1. Ga2Au3Ba3 in Cmcm: r2SCAN distance to the convex hull 83 meV atom⁻¹, crystal binding energy relative to isolated atoms 3.42 eV/atom, DOS(E_F) 0.61 per eV per atom, unrenormalised electronic heat capacity coefficient 11.44 mJ/(mol K²), mass density 8.18 g cm⁻³, formation energy E_f calculated with spin–orbit coupling (SOC) -0.675 eV/atom
2. FeLaP2 in P4/nmm: r2SCAN distance to the convex hull 159 meV atom⁻¹, crystal binding energy relative to isolated atoms 4.82 eV/atom, DOS(E_F) 0.45 per eV per atom, unrenormalised electronic heat capacity coefficient 4.28 mJ/(mol K²), mass density 5.66 g cm⁻³
3. CuS in P63/mmc: PBEsol+DMFT linear specific heat coefficient γ 3.340 mJ/(mol K²)
4. Ti2CeSrO6 in I-42m: r2SCAN+U distance to the convex hull 19 meV atom⁻¹, DOS(E_F) 0.22 per eV per atom, unrenormalised electronic heat capacity coefficient 5.1 mJ/(mol K²), mass density 5.78 g cm⁻³
5. Sc2Ir5Sb in Pbam: r2SCAN distance to the convex hull 0.0 meV atom⁻¹, crystal binding energy relative to isolated atoms 6.53 eV/atom, DOS(E_F) 0.45 per eV per atom, unrenormalised electronic heat capacity coefficient 8.48 mJ/(mol K²), mass density 15.45 g cm⁻³, formation energy E_f calculated with spin–orbit coupling (SOC) -0.722 eV/atom
6. Ga3Zn9Mo2 in P-3m1: r2SCAN distance to the convex hull 0.0 meV atom⁻¹, crystal binding energy relative to isolated atoms 2.48 eV/atom, DOS(E_F) 0.24 per eV per atom, unrenormalised electronic heat capacity coefficient 8.0 mJ/(mol K²), mass density 7.43 g cm⁻³
7. ε-dititanium nitride (Ti2N): r2SCAN, harmonic, at constant volume lattice specific heat at 298 K in the harmonic approximation (r2SCAN) 57.6 J/(mol K)
8. Sc4Se3S in Cmmm: r2SCAN distance to the convex hull 36 meV atom⁻¹, crystal binding energy relative to isolated atoms 5.22 eV/atom, DOS(E_F) 0.50 per eV per atom, unrenormalised electronic heat capacity coefficient 9.44 mJ/(mol K²), mass density 4.72 g cm⁻³